rutile TiO2 (space group P42/mnm), Pd on Ti's site by r2SCAN with HSE06 band edges (remark: further charges may be stable) => number of unpaired spins in charge state 0 0.00, number of unpaired spins in charge state -1 1, number of unpaired spins in charge state -2 2, number of unpaired spins in charge state -3 1, number of unpaired spins in charge state -4 0.00
Sr₃Ga₄Sn₄ (space group #71) by r2SCAN meta-GGA => average net Bader charge per Sr atom 1.39 e, average net Bader charge per Ga atom -0.42 e, average net Bader charge per Sn atom -0.63 e
Mg12CuIn3 (space group P4/mmm) by r2SCAN meta-GGA => Im ε_inter at ħω = 0.5 eV 150, Im ε_inter at ħω = 0.75 eV 63, Im ε_inter at ħω = 1 eV 47, Im ε_inter at ħω = 1.25 eV 52, Im ε_inter at ħω = 1.5 eV 33, Im ε_inter at ħω = 2 eV 12
V₅Si₃ (space group #140) by r2SCANh => V spin moment 0.00 Bohr magnetons